First-principles data

Compound; Space group; Theory; Result
Ag2CdSnSe2S2; C2; r²SCAN+rVV10; "mh* (9° from c) 0.77 m₀; effective hole mass parallel to b 0.84 m₀; hole effective mass at 9° from the normal to the bc plane 0.87 m₀"
monoclinic C8H6N2S6; P21/c; r²SCAN+rVV10; "effective mass of holes at 2° to the ab-plane normal 0.99 m₀; effective hole mass parallel to b 1.1 m₀; hole eff. mass (2° from a) 5.6 m₀"
tetragonal K3Mn2Cl2F5; I4/mmm; r²SCAN+U; "mh (∥ ab) 18 m₀; mh* (∥ c) 8.8 m₀"
trigonal Rb3Ca2PbBr9; P-3m1; r²SCAN+rVV10; "mh (∥ ab) 4.0 m₀; mh* (∥ c) 14 m₀"
rhombohedral LiBi(BO3)2; R-3; DFT-r2SCAN; "mh (∥ ab) 2.1 m₀; mh* (∥ c) 16 m₀"
Na(H2SeO3)(HSeO3); Pc; DFT-r2SCAN; "effective hole mass parallel to b 3.5 m₀; mh* (8° from c) 11 m₀"
β-LiAsSe2; -; DFT-r2SCAN; "effective hole mass parallel to b 0.54 m₀; mh* (8° from c) 0.84 m₀; hole effective mass at 8° from the normal to the bc plane 1.4 m₀"
rhombohedral CaNi4O8; R-3m; r²SCAN+U; "mh (∥ ab) 2.4 m₀; mh* (∥ c) 46 m₀"